We ran DFT-HSE06 on S_i in monoclinic Ge3SeS2 (space group #11) (remark: further charges may be stable) and found that its trap level Et − Ev (0/−2) is 0.80 eV and its trap depth Ec − Et (0/−2) is 0.10 eV.